compound  symmetry  system  theory  result
intermetallic Ni₅Pt₆Sn  Immm  -  r²SCAN  mean atoms-in-molecules (AIM) basin volume for Ni 10.1 Å3; mean atoms-in-molecules (AIM) basin volume for Pt 17.0 Å3; mean atoms-in-molecules (AIM) basin volume for Sn 13.4 Å3
intermetallic HfCuIn  P6̄2m  -  WC  electronic density of states near the Fermi level (within about 0.2 eV) 0.326 states/eV per atom
MgV3O6  P1  -  r2SCAN+U  m_e* at 7° from the (010) plane normal 2.1 m0; electron effective mass at 42° from the normal to the ab plane 7.7 m0; effective electron mass at 34° to the a direction 29 m0
intermetallic YZnGa  P6₃/mmc  (0001) slab, top layer Y, then ZnGa  r²SCAN  work function Φ 2.85 eV